Simulation summary

Calculations on monoclinic Pd2SnRuTe6 (P2/m) with PET-MAD, harmonic, at constant volume, on a structure that the potential relaxed and DFT didn't yield a harmonic phonon heat capacity at 298 K calculated with a machine-learned potential of 241 J/(mol K). Calculations on monoclinic Ag3Sn6As (P21/m) with PET-MAD, harmonic, at constant volume, on a structure that the potential relaxed and DFT didn't yield a harmonic phonon heat capacity at 298 K calculated with a machine-learned potential of 242 J/(mol K). Calculations on orthorhombic Sr3SnOS4 (Pca21) with PET-MAD, harmonic, at constant volume, on a structure that the potential relaxed and DFT didn't yield a harmonic phonon heat capacity at 298 K calculated with a machine-learned potential of 205.2 J/(mol K). With PET-MAD, harmonic, at constant volume, on a structure that the potential relaxed and DFT didn't, we obtain for YGe3N5 (P21/c) a harmonic phonon heat capacity at 298 K calculated with a machine-learned potential of 155.7 J/(mol K). Calculations on orthorhombic Ga3S4 (Pnnm) with PET-MAD, harmonic, at constant volume, on a structure that the potential relaxed and DFT didn't yield a harmonic phonon heat capacity at 298 K calculated with a machine-learned potential of 156.1 J/(mol K). With a learned potential, harmonic, at constant volume, without any electrons' part, on a structure that the potential relaxed and DFT didn't, we obtain for triclinic CsW2(NO2)F14 (P-1) a harmonic phonon heat capacity at 298 K calculated with a machine-learned potential of 384 J/(mol K). Calculations on Ta3W2B12 (R-3m) with a learned potential, harmonic, at constant volume, without any electrons' part, on a structure that the potential relaxed and DFT didn't yield a harmonic phonon heat capacity at 298 K calculated with a machine-learned potential of 264 J/(mol K). Calculations on monoclinic Bi2GeSe5 (P21/c) with PET-MAD, harmonic, at constant volume, on a structure that the potential relaxed and DFT didn't yield a harmonic phonon heat capacity at 298 K calculated with a machine-learned potential of 192.8 J/(mol K). With PET-MAD, harmonic, at constant volume, on a structure that the potential relaxed and DFT didn't, we obtain for tetragonal Mg3NTe2 (P4/nmm) a harmonic phonon heat capacity at 298 K calculated with a machine-learned potential of 134.4 J/(mol K). Calculations on monoclinic Sr2LaAuO6 (P21/c) (element: Au) with a learned potential, harmonic, at constant volume, on a structure that the potential relaxed and DFT didn't yield a harmonic phonon heat capacity at 298 K calculated with a machine-learned potential of 203 J/(mol K). Calculations on monoclinic CaAu3BiF2 (P21/m) with a learned potential, harmonic, at constant volume, without any electrons' part, on a structure that the potential relaxed and DFT didn't yield a harmonic phonon heat capacity at 298 K calculated with a machine-learned potential of 163.1 J/(mol K). Calculations on hexagonal Gd2O3 with a learned potential, harmonic, at constant volume, on a structure that the potential relaxed and DFT didn't yield a harmonic phonon heat capacity at 298 K calculated with a machine-learned potential of 103.5 J/(mol K). When Gd2O3 (Ia-3) is measured, the heat capacity is 105.6 J/(mol K) (298.15 K). With a learned potential, harmonic, at constant volume, without any electrons' part, on a structure that the potential relaxed and DFT didn't, we obtain for orthorhombic Ga2SnO4 (Ama2) a harmonic phonon heat capacity at 298 K calculated with a machine-learned potential of 133.0 J/(mol K). With a learned potential, harmonic, at constant volume, without any electrons' part, on a structure that the potential relaxed and DFT didn't, we obtain for monoclinic Mg2GaPN4 (Pc) a harmonic phonon heat capacity at 298 K calculated with a machine-learned potential of 126.4 J/(mol K). With PET-MAD, harmonic, at constant volume, on a structure that the potential relaxed and DFT didn't, we obtain for orthorhombic Mg2Sc2O5 (Cmcm) a harmonic phonon heat capacity at 298 K calculated with a machine-learned potential of 169.2 J/(mol K). Calculations on AlVO4 (P3121) (element: V) with a learned potential, harmonic, at constant volume, on a structure that the potential relaxed and DFT didn't yield a harmonic phonon heat capacity at 298 K calculated with a machine-learned potential of 100.8 J/(mol K).